Computed values

DFT-r2SCAN run on Fe4CoPtSi2 [P-4m2] finished: shortest Fe–Co bond length = 2.42 Å, shortest Fe–Fe bond length = 2.42 Å, shortest Fe–Si bond length = 2.44 Å, shortest Pt–Si bond length = 2.52 Å
DFT-r2SCAN run on KLi6PtO6 [R-3m] finished: calculated energy gap Eg in the insulating spin channel = 3.04 eV
r2SCAN+rVV10 run on InSbS [C2/m] finished: hole effective mass mh* at 2° from the (100) normal = 0.27 mₑ, effective mass of holes at 2° to the c-axis = 1.8 mₑ, m*h,b = 2.8 mₑ
r2SCAN with HSE06 band edges run on 6H-silicon carbide [P63mc], point defect P_Si, 2b site at fractional coordinates 1/3, 2/3, 0.83, optimal growth conditions for forming this defect (remark: further charges may be stable) finished: defect formation energy at mid-gap = 0.04 eV
SevenNet-l3i5 (machine-learned potential) run on In4BPSb4 [R3m] finished: frequency of the lowest Γ-point optical mode (negative values denote imaginary frequencies) = 22.01 cm⁻¹
DFT-PBEsol run on CuCo2Sn2 [Pmma], +1.6% biaxial (100) strain at constant perpendicular cell length finished: average nearest-neighbor distance ⟨dNN⟩ = 2.556 Å, shortest Sn–neighbor distance in the first coordination shell = 2.539 Å, d_max from Sn to its first coordination shell = 2.815 Å
PBEsol+DMFT run on Co3Ga [Fm-3m] finished: largest long-lived d-shell local moment in the paramagnetic state = 1.698 Bohr magnetons, maximum instantaneous local moment of a d shell = 1.914 Bohr magnetons
mBEEF run on RuIr5 [P4/mmm], (110) surface, 7.6 Å film (remark: doubtful: it includes the strain energy of another functional's geometry) finished: surface energy = 3.3 J m⁻²